Calculated properties

compound, space group, theory, anisotropic Eliashberg Tc [K]
Nb3ZrC4, "R-3m, No. 166", anisotropic Eliashberg theory in PBEsol, 9.6
Zr2ScYN4, "R-3m, No. 166", anisotropic Eliashberg theory in PBEsol, 1.2